Simulation summary

rhombohedral intermetallic TaMoNiAl9 (space group R3), at 20 GPa by PBEsol+DMFT → γ 15.29 mJ/(mol K²)